Q: What does r2SCAN give for ZnTeO4 (space group Pnc2)?
A: The mean LO phonon frequency ωLO is 66 meV.

Q: What does r2SCAN give for GaPd₁₄Cr (space group P4/mmm)?
A: The size of the Ga NMR quadrupolar coupling CQ is 4.34 MHz and the highest pure quadrupole resonance frequency of gallium is 2.17 MHz.

Q: What does HSE06 give for Sn₂Se₃ (space group P-3m1)?
A: The calculated energy band gap is 0.00 eV.

Q: What does r2SCAN give for GaCo₂Sc₅ (space group I4/mcm)?
A: The 4p orbital population per Ga atom (occupied states) is 2.9 and the barycentre of the filled part of the Ga 4p band referenced to the Fermi energy is -1.89 eV.

Q: What does r²SCAN+rVV10 give for EuGe₂P₂ (space group R-3m)?
A: The magnetic moment per atom is 1.40 μB/atom.

Task: estimate the r2SCAN result for ordered Hf₀.₅Zr₀.₅Ge (space group Pmc2₁).
Answer: R(450 nm) 45 %, R(550 nm) 48 %, R(633 nm) 51 % and R(650 nm) 52 %

Q: What does r²SCAN with spin–orbit coupling give for SeS₂ (space group C2)?
A: The thermoelectric power of the undoped crystal at 900 K with density-of-states scattering is 364 μV K⁻¹.

Task: estimate the r2SCAN result for WMo3S8 (space group P-6m2) (remark: signs depend on the cell's orientation).
Answer: d22 coefficient for second-harmonic generation -5.04 pm/V